Crystal; Symmetry; Method; Result
ZrGeO4 (zirconium germanate); Cmmm; r2SCAN; "volume of the conventional unit cell (Z = 2) 133.8 Å³; volume per atom 11.15 Å³"
SnTiZr2; P4/mmm; HSE06; volume of the conventional unit cell (4 atoms) 83.07 Å³
NbTaP2; P4/mmm; PET-OMat-S (machine-learned potential); "volume of the conventional unit cell (4 atoms) 65.31 Å³; volume per atom 16.33 Å³"
AlTa4C3 MAX phase; -; HSEsol; volume of the conventional unit cell (16 atoms) 200.0 Å³
Li7B2; Pmmn; r2SCAN; volume of the conventional unit cell (18 atoms) 292.7 Å³
AgScBaTe2Se; Cmcm; PET-MAD-S 1.6 (machine-learned potential); "volume of the conventional unit cell 694.2 Å³; number of atoms in the cell 24; volume per atom 28.93 Å³"
HgCd3Te4; Pmm2; PBEsol; volume of the conventional unit cell (8 atoms) 272.1 Å³
Al2ScY; P4/mmm; HSE06; "volume of the conventional unit cell 84.99 Å³; number of atoms in the cell 4; volume per atom 21.25 Å³"
Ge6S3SeTe2; C2/m; rev-vdW-DF2; "volume of the conventional unit cell 561.1 Å³; number of formula units Z 2"
TiCl4; P21/c; PBE+D3; "volume of the conventional unit cell 595.0 Å³; number of atoms in the cell 20"
InCu6; P3m1; r2SCAN; "volume of the conventional unit cell 904.4 Å³; number of formula units Z 10; volume per atom 12.92 Å³"
Sr2Ni3Sb2O12; C2/m; r2SCAN; volume of the conventional unit cell (Z = 2) 503.5 Å³
InGaN2; P3m1; PET-OMat-S+D3(BJ) (machine-learned potential); "volume of the conventional unit cell (4 atoms) 54.43 Å³; volume per atom 13.61 Å³"
MoZrTi2C4; Pmmm; PET-OMat-S (machine-learned potential); "volume of the conventional unit cell (8 atoms) 87.34 Å³; volume per atom 10.92 Å³"
AlCo3Ti2; R-3m; PBEsol; "volume of the conventional unit cell (hexagonal axes, Z = 3) 223.1 Å³; volume per atom 12.40 Å³"
ZnGa2GeN4; I-4; r2SCAN+D3(BJ)-ATM; volume of the conventional unit cell (Z = 2) 180.1 Å³
Sn3Ga2Sr3; Cmcm; r2SCAN; "volume of the conventional unit cell (Z = 4) 936.3 Å³; volume per atom 29.26 Å³"
GaInAl2; P4/mmm; SG4; "volume of the conventional unit cell 75.12 Å³; number of formula units Z 1; volume per atom 18.78 Å³"
YAl3N4; C2/m; PET-OMat-S (machine-learned potential); "volume of the conventional unit cell 166.6 Å³; number of formula units Z 2; volume per atom 10.41 Å³"
Li5PO; P4/mmm; OFR2; "volume of the conventional unit cell (Z = 1) 76.33 Å³; volume per atom 10.90 Å³"
SnPtZn; F-43m; MS-PBEl; volume of the conventional unit cell (Z = 4) 233.3 Å³
simple cubic bismuth; Pm-3m; LDA; "volume of the conventional unit cell 33.15 Å³; number of atoms in the cell 1"
Fe3Mn2; Fmmm; MEAM (force field); "volume of the conventional unit cell (Z = 4) 238.9 Å³; volume per atom 11.94 Å³"
CaGa2S4 (calcium thiogallate); I422; PBEsol; "volume of the conventional unit cell 297.8 Å³; number of formula units Z 2"
Pd2YSi2; I4/mmm; SCAN; volume of the conventional unit cell (10 atoms) 167.1 Å³
Al2InAs3; I-4m2; PBEsol; "volume of the conventional unit cell 294.6 Å³; number of atoms in the cell 12"
GaIn2Sc3; P4/mmm; r2SCAN; volume of the conventional unit cell (Z = 1) 126.2 Å³
SnHfSrS5; C2/c; r2SCAN; "volume of the conventional unit cell 821.4 Å³; number of atoms in the cell 32"
Zr2P; Pnma; r2SCAN; "volume of the conventional unit cell 225.2 Å³; number of atoms in the cell 12"
Pd7Tb3P4; C2/m; r2SCAN; volume of the conventional unit cell (28 atoms) 466.2 Å³
MgAgCa2; P21/m; PBEsol; "volume of the conventional unit cell (8 atoms) 224.2 Å³; volume per atom 28.02 Å³"
Sr4Fe3O10; I4/mmm; r2SCAN; volume of the conventional unit cell (34 atoms) 407.0 Å³